Simulation summary

SSeSn [No. 1] by PET-OMat-S+D3(BJ) (machine-learned potential) => cell volume 218.3 Å³, number of formula units Z 3
Ir2Ru3Sc6 [No. 71] by hybrid DFT (HSE06) => cell volume (Z = 2) 388.2 Å³, volume per atom 17.65 Å³
Hg4SeTe3 [R3m] by r2SCAN+D4 => cell volume (hexagonal axes) 807.0 Å³, number of formula units Z 3
B4Li5 [No. 164] by DFT (r2SCAN) => cell volume 114.8 Å³, number of formula units Z 1, volume per atom 12.76 Å³
tetragonal SeTl by MACE-MPA-0 (a learned potential that was trained on PBE), at its own relaxed structure and not DFT's => cell volume (16 atoms) 497.4 Å³
AsBePSn [No. 24] by DFT-PBEsol => cell volume 330.8 Å³, number of formula units Z 4
NiRh2Ti2 [No. 36] by DFT (r2SCAN) => cell volume (20 atoms) 281.2 Å³, volume per atom 14.06 Å³
RhScTe [No. 186] by DFT (r2SCAN) => cell volume (Z = 2) 130.5 Å³
Zr2ScRu3 [Immm] by DFT-PBEsol => cell volume (Z = 2) 203.1 Å³
Li3N4O12Tl [No. 155] by DFT (r2SCAN) => cell volume (hexagonal axes, 60 atoms) 687.0 Å³, volume per atom 11.45 Å³
Mo2Zr Laves phase by r2SCAN+rVV10 => cell volume (Z = 8) 435.4 Å³
Ba2Mn2S5 [P4/mmm] by DFT (r2SCAN) => cell volume (Z = 1) 216.8 Å³, volume per atom 24.09 Å³
InRhRuTi [No. 216] by DFT-PBEsol => cell volume 242.0 Å³, number of atoms in the cell 16
Cs2ScAlTe4 [C2] by DFT-PBEsol => cell volume (Z = 2) 654.7 Å³
L10 NiPd by r2SCAN+rVV10 => cell volume (Z = 1) 25.60 Å³, volume per atom 12.80 Å³
Li2WO4-IV [C2/c] by DFT (r2SCAN) => cell volume 287.8 Å³, number of atoms in the cell 28, volume per atom 10.28 Å³
Co2Sn4Y3 [No. 174] by DFT (r2SCAN) => cell volume (Z = 1) 193.7 Å³
Sr6AlGaO2 [I4/mmm] by DFT (r2SCAN) => cell volume 544.7 Å³, number of atoms in the cell 20
F4Tl2Zn [No. 139] by hybrid DFT (HSE06) => cell volume 244.8 Å³, number of atoms in the cell 14, volume per atom 17.48 Å³
Sn2Ge3Se2Te3 [Cm] by DFT-PBEsol => cell volume 532.5 Å³, number of formula units Z 2, volume per atom 26.62 Å³
AlMn5Rh6 [No. 65] by DFT (r2SCAN) => cell volume (Z = 2) 332.6 Å³
CdLiRbTe2 [No. 119] by PET-OMAD-S (machine-learned potential) => cell volume 311.2 Å³, number of atoms in the cell 10
Ca2O6SeZn [No. 148] by DFT (r2SCAN) => cell volume (hexagonal axes, 30 atoms) 328.9 Å³, volume per atom 10.96 Å³
Au2Sr [No. 191] by PET-OMAD-S (machine-learned potential) => cell volume 73.40 Å³, number of formula units Z 1